compound, method, remark, result
"cubic Rh(100)/hexagonal WC(10-10) stack, coincidence cell 2", r2SCAN+rVV10, -, work of separation 5.16 J/m²; shortest distance across 1.97 Å; contact potential -0.319 eV
Pnma ZrPtGe(001) on Pnma NiGe(101), r2SCAN+rVV10, -, work of separation 3.02 J/m²; shortest distance across 2.48 Å; contact potential -0.26 eV
Cu(111) on top of BaO-terminated BaSnO3(001), r2SCAN+rVV10, this method failed a lab check: a work of adhesion's change between two substrates, work of separation 0.63 J/m²; work of adhesion (at most twice the metal's surface energy) 0.63 J/m²; contact angle 131 degrees
P21/c La2Si2O7(011) on Amm2 BaTiO3(010), r2SCAN+rVV10, -, work of separation 0.99 J/m²; shortest distance across 2.24 Å; interface dipole -0.58 eV
"rhombohedral CaSnO3(10-14)/tetragonal K2HgO2(001) stack, coincidence cell 2", r2SCAN+rVV10, -, work of separation 0.395 J/m²; shortest distance across 2.31 Å; interface dipole 2.07 eV
tetragonal FePd(001)/cubic ZnTe(100) stack, r2SCAN+rVV10, this method failed a lab check: work of separation, work of separation 2.03 J/m²
tetragonal ZrSiSe(001)/tetragonal Fe2B(001) stack, r2SCAN+rVV10, -, work of separation 1.72 J/m²; shortest distance across 2.65 Å; contact potential 0.127 eV
cubic RuAl(100)/cubic CaS(100) stack, r2SCAN+rVV10, this method failed a lab check: work of separation, work of separation 1.92 J/m²
hexagonal NbSi2(10-11)/orthorhombic Rb2PtS2(011) stack, r2SCAN+rVV10, this method failed a lab check: work of separation, work of separation 0.523 J/m²
"orthorhombic InGaN2(010) [wurtzite (10-10)]/orthorhombic BaSiO3(001) stack, coincidence cell 2", r2SCAN+rVV10, -, work of separation 1.43 J/m²; shortest distance across 2.16 Å; interface dipole 1.69 eV
Mo(110) on BaO(001) (rock salt structure), r2SCAN+rVV10, this method failed a lab check: a work of adhesion's change between two substrates, work of separation 1.23 J/m²; work of adhesion (at most twice the metal's surface energy) 1.23 J/m²; contact angle 130 degrees
P-4m2 AlGaAs2(100) [zincblende (110)] on F-43m TiPtGe(100), r2SCAN+rVV10, -, work of separation 1.69 J/m²; shortest distance across 2.51 Å; interface dipole 0.31 eV